r2SCAN+rVV10 run on Tl₂Mg₂US₆ [C2/m, monoclinic] finished: minimum uranium–sulfur bond distance d_min = 2.55 Å, minimum magnesium–sulfur bond distance d_min = 2.61 Å, minimum thallium–sulfur bond distance d_min = 3.14 Å
r2SCAN shifted to the HSE06 gap run on TlCr₂RhO₈ [P3̄m1, trigonal] finished: calculated blueshift of the absorption onset from the bandgap = 0.22 eV, direct-transition absorption onset at α = 10 × 10⁴ cm⁻¹ = 2.63 eV, linear absorption coefficient (direct transitions, 589 nm) = 0.00 per μm, ideal solar conversion efficiency of a 0.5 micron thick PV cell without phonon-assisted absorption = 9.2 %
DFT-r2SCAN run on Tm₂Co₂Al [Immm, orthorhombic] finished: Drude plasma frequency = 2.56 eV, √⟨v_F²⟩ = 2.51 ×10⁵ m/s, product of resistivity and mean free path = 20.5 ×10⁻¹⁶ Ω m², minimum plasma frequency = 2.16 eV, maximum Drude plasma frequency = 2.95 eV, ρλ product along the best axis = 16.7 ×10⁻¹⁶ Ω m²
DFT-r2SCAN run on MgTiZn₂ [P4/mmm, tetragonal] finished: bulk modulus B0 = 88 GPa
AM05 run on C₄I₂F₆Te [C2/c, monoclinic] finished: electron effective mass = 2.92 mₑ
DFT-r2SCAN run on Mn₄P₃ [C2/m, monoclinic], in the Mn₄As₃ lattice finished: calculated band-gap energy = 0.00 eV
DFT-r2SCAN run on BaAlSi₄O₃N₅ [Cmc2₁, orthorhombic] finished: one-dimensional rms displacement of Ba atoms at 298 K = 0.110 Å, one-dimensional rms displacement of Al atoms at 298 K = 0.066 Å, one-dimensional rms displacement of Si atoms at 298 K = 0.057 Å, one-dimensional rms displacement of O atoms at 298 K = 0.091 Å, one-dimensional rms displacement of N atoms at 298 K = 0.078 Å
DFT-r2SCAN run on Pt₈As [I4/mmm, tetragonal] finished: density of states at the Fermi energy = 1.03 per eV per atom
DFT-HSE06 run on non-crystalline Al–N (50 at.% Al and 50 at.% N), zinc on the aluminum site (Zn_{Al}), avg. over sites (remark: this method failed its lab check in oxides; a learned potential made the glass; the carrier often lies away from the defect) finished: acceptor level (0/−) above Ev = 0.73 eV, acceptor level (0/−) below Ec = 2.79 eV
r2SCAN+rVV10 run on C₁₆H₁₁MnMoO₉S₂ [P1̄, triclinic] finished: electric field gradient Vzz at Mn = -2.75 ×10²¹ V/m², Mn quadrupolar asymmetry parameter ηQ = 0.97, Mn quadrupolar coupling constant CQ (absolute value) = 22.0 MHz, highest NQR transition frequency for Mn = 5.84 MHz, electric field gradient Vzz at Mo = 7.48 ×10²¹ V/m², Mo quadrupolar asymmetry parameter ηQ = 0.51
r2SCAN+rVV10 with HSE06 band edges run on Al₂Ge₂O₇(111̄)/CsAu(110) stack finished: valence band step from CsAu to Al₂Ge₂O₇ = -4.15 eV, conduction band step from CsAu to Al₂Ge₂O₇ = 0.44 eV
DFT-r2SCAN run on NiPS [P2₁/c, monoclinic] finished: average partial charge on nickel by Bader partitioning = 0.39 e, average partial charge on phosphorus by Bader partitioning = 0.22 e, average partial charge on sulfur by Bader partitioning = -0.61 e